First-principles data

compound, symmetry, system, method, remark, result
a-SiC14.5N1.167 (2.672 g/cm3), -, -, r²SCAN+rVV10, a learned potential made the glass, modulus of elasticity in tension 374.642 GPa; average coordination number 3.317; bond length averaged over all bonds 1.516 angstrom; formation energy per atom 0.483 eV/atom; hydrostatic stress (compression positive) 3.603 GPa
Ti2Rh, "I4/mmm, #139", "Rh-site Pd (PdRh), 1 in every 9 substituted", DFT-r2SCAN, -, density of states within about 0.4 eV of the Fermi energy 0.586 states/eV per atom
Ag2UBr6, "R-3, #148", -, r²SCAN+U, -, mean Ag Bader volume 20.5 Å^3; mean U Bader volume 20.1 Å^3; mean Br Bader volume 36.7 Å^3
WFe5Al4(101) surface, "P4/mmm, #123", 5.6 Å thick film, PBEsol+DMFT, -, largest long-lived d-shell local moment in the paramagnetic state 2.432 Bohr magnetons; max. d-shell μ_inst 2.651 Bohr magnetons
KLa4InTe4(113) surface, "P2/m, #10", -, r²SCAN+rVV10, -, work function Φ 3.3 eV
NbFeRuPt, Pmmm, -, DFT-r2SCAN, -, ε_1 at 633 nm 12; dielectric loss factor ε″ at 633 nm wavelength 41
K2Ti4O9, C2/m, -, DFT-r2SCAN, -, electron effective mass along b 0.95 m_e
Li4Mn3HfS8, "R-3m, #166", -, DFT-r2SCAN, -, net spin moment with SOC 3.82 μB per formula unit
Mn3Cu4Ge2(10-10) surface, "P-62m, #189", 6.0 Å thick film, DFT-PBEsol, -, total magnetic moment per atom 1.1 μB/atom
Sc3MgC, "Pm-3m, #221", -, DFT-r2SCAN, -, vibrational Helmholtz free energy at 50 K 45 meV atom⁻¹; vibrational Helmholtz free energy at 100 K 44 meV atom⁻¹; vibrational Helmholtz free energy at 200 K 32 meV atom⁻¹; vibrational Helmholtz free energy at 298 K 11 meV atom⁻¹; vibrational Helmholtz free energy at 600 K -95 meV atom⁻¹; vibrational Helmholtz free energy at 1000 K -293 meV atom⁻¹
MgTeF6, "R-3, #148", -, DFT-r2SCAN, -, nearest-neighbour bond length d(Mg–F) 1.99 angstrom; nearest-neighbour bond length d(Te–F) 2.08 angstrom
In3SnO6, "R-3, #148", -, DFT-r2SCAN, -, interband ε_2 at 3 eV 0.09; interband ε_2 at 5 eV 1.2
Sr2FeO3, "Immm, #71", -, r²SCAN+U, -, m_e* along a 0.29 m_e; electron effective mass along b 0.87 m_e; effective electron mass in the c direction 4.4 m_e
MgFeGe2, Cmcm, -, DFT-r2SCAN, -, iron 3d density of states at the Fermi energy per eV per iron atom 0.53; germanium 4s density of states at the Fermi energy per eV per germanium atom 0.018; germanium 4p density of states at the Fermi energy per eV per germanium atom 0.26
Sr2Ag3InGe4, "P-4m2, #115", -, DFT-r2SCAN, -, mean Sr Bader volume 19.5 Å^3; mean Ag Bader volume 22.4 Å^3; mean In Bader volume 22.2 Å^3; mean Ge Bader volume 23.8 Å^3
Co3Be2Si, "P-3m1, #164", -, DFT-r2SCAN, -, interband ε_2 at 0.5 eV 21; interband ε_2 at 0.75 eV 16; interband ε_2 at 1 eV 16; interband ε_2 at 1.25 eV 18; interband ε_2 at 1.5 eV 18; interband ε_2 at 2 eV 19